Computed values

When VNiSb (P63/mmc) is calculated with PBEsol+DMFT, the electronic heat capacity coefficient γ is 16.953 mJ/(mol K²). We ran PBEsol+DMFT on Pd$_5$Sn (#155) and found that its electronic heat capacity coefficient γ is 6.150 mJ/(mol K²). When the (001) surface of CoGe (Pnma) (9.1 Å film) is calculated with PBEsol+DMFT, the electronic heat capacity coefficient γ is 5.072 mJ/(mol K²). When MoRuCoAl$_9$ (#146) is calculated with PBEsol+DMFT, the electronic heat capacity coefficient γ is 45.95 mJ/(mol K²). When the (110) surface of Ti$_3$AlO (#63) (film thickness 5.8 Å) is calculated with PBEsol+DMFT, the electronic heat capacity coefficient γ is 17.405 mJ/(mol K²). We ran PBEsol+DMFT on Ti5ZnSi2 (I4/mmm) and found that its electronic heat capacity coefficient γ is 20.416 mJ/(mol K²). We ran PBEsol+DMFT on Pt2Co5Ni3 (P3m1) and found that its electronic heat capacity coefficient γ is 203.2 mJ/(mol K²). When RhNiCu$_2$ (#119) is calculated with PBEsol+DMFT, the electronic heat capacity coefficient γ is 28.464 mJ/(mol K²).